Computed values

We ran r²SCAN+rVV10 on a-Sn18.9Ga14.4Zn3.7O63 (remark: a learned potential made the glass) and found that its dens. is 6.03 g/cm³.

When the Li-Nb-Ru-Pb compound LiNbRuPb (F-43m) is calculated with SevenNet-0+D3(BJ) (machine-learned potential), the E_f is -0.01 eV/atom.

When Ta2Si3As(001) (Pmma) is calculated with DFT-r2SCAN (remark: on (001), next to Si), the r2SCAN dissociative adsorption energy of H2 (adjacent fragments) is -0.98 eV.

When Sc5Co4Si10 (scandium cobalt silicide) (P4/mbm) is calculated with DFT-r2SCAN, the interband contribution to ε2 at 3 eV is 13 and the interband contribution to ε2 at 5 eV is 11.

We ran DFT-HSE06 on bixbyite Al2O3 (Ia-3) and found that its minimum optical phonon frequency ω_min at the Γ point (imaginary modes negative) is 247.3 cm^-1.

We ran DFT-r2SCAN on Ba2Pd4AgGa3 (P-4m2) and found that its σ_abs/V for a small spherical nanoparticle in water at λ = 400–700 nm is 28 μm²/μm³ and its σ_abs/V for a small spherical nanoparticle in water at λ = 700–1350 nm is 6.0 μm²/μm³.

When Ni2PdZn3 (P4/mmm) is calculated with DFT-r2SCAN, the bare conduction-electron plasma energy Ep is 6.39 eV, the minimum Drude plasma frequency over polarization directions is 5.76 eV, the lowest plasmon excitation energy is 12.41 eV, the plasmonic quality factor −ε1/ε2 at 633 nm is 0.52, the fraction of incident sunlight absorbed by an opaque specimen is 36 % and the T_lum (film thickness 10 nm) is 34 %.

We ran r²SCAN+U and HSE06 on BaLaCrO4 (barium lanthanum chromium oxide) (I4mm) (remark: signs depend on the cell's orientation) and found that its piezoelectric strain coefficient d15 is 14.4 pC/N, its piezoelectric strain coefficient d31 is 0.6 pC/N and its piezoelectric strain coefficient d33 is -0.3 pC/N.

We ran DFT-r2SCAN on NiCu6Zn (P4/mmm) and found that its E_f is -0.03 eV/atom.

When Eu2SnO4 (europium tin oxide) (Pbam) is calculated with DFT-r2SCAN, the Pugh's ductility index (B/G) is 2.28, the longitudinal elastic wave velocity (vl) is 4.93 km/s, the transverse acoustic velocity is 2.59 km/s, the average sound velocity is 2.90 km/s, the characteristic Debye temperature Θ is 353 K and the minimal lattice thermal conductivity (k_min) is 0.94 W m-1 K-1.

We ran r²SCAN+U+rVV10 on chromium tribromide (R-3) and found that its mean local plus induced spin moment per Cr atom is 3 Bohr magnetons.

We ran r²SCAN with spin–orbit coupling on Sr2AlSbTe5 (Cmc21) and found that its spin-splitting energy ΔE (VB) is 39 meV and its CB spin splitting is 17 meV.